{"formula": "hexagonal Mg2Tl", "sg": "No. 189", "xc": "DFT-r2SCAN", "Fermi velocity vF (rms) [×10⁶ m/s]": 0.84, "electron–phonon coupling-weighted log-average phonon energy ħω_log [meV]": 8.5, "root-mean-square phonon energy ħω_2 weighted by electron–phonon coupling [meV]": 14, "λ⟨ω²⟩ [meV²]": 100, "phonon energy at which the cumulative electron-phonon coupling λ(ω) reaches half its total [meV]": 7.0, "maximum phonon energy [meV]": 30}
{"formula": "orthorhombic YNiGa", "sg": "No. 62", "xc": "DFT-r2SCAN", "Fermi velocity vF (rms) [×10⁶ m/s]": 0.38, "electron–phonon coupling-weighted log-average phonon energy ħω_log [meV]": 12, "root-mean-square phonon energy ħω_2 weighted by electron–phonon coupling [meV]": 14, "λ⟨ω²⟩ [meV²]": 110, "phonon energy at which the cumulative electron-phonon coupling λ(ω) reaches half its total [meV]": 12, "maximum phonon energy [meV]": 27}
{"formula": "DyPd2Si2", "sg": "I4/mmm", "xc": "DFT-r2SCAN", "Fermi velocity vF (rms) [×10⁶ m/s]": 0.70, "electron–phonon coupling-weighted log-average phonon energy ħω_log [meV]": 16, "root-mean-square phonon energy ħω_2 weighted by electron–phonon coupling [meV]": 23, "λ⟨ω²⟩ [meV²]": 200, "phonon energy at which the cumulative electron-phonon coupling λ(ω) reaches half its total [meV]": 13, "maximum phonon energy [meV]": 57}
{"formula": "MoPd4", "sg": "I4/m", "xc": "DFT-r2SCAN", "Fermi velocity vF (rms) [×10⁶ m/s]": 0.31, "electron–phonon coupling-weighted log-average phonon energy ħω_log [meV]": 17, "root-mean-square phonon energy ħω_2 weighted by electron–phonon coupling [meV]": 18, "λ⟨ω²⟩ [meV²]": 130, "phonon energy at which the cumulative electron-phonon coupling λ(ω) reaches half its total [meV]": 18, "maximum phonon energy [meV]": 28}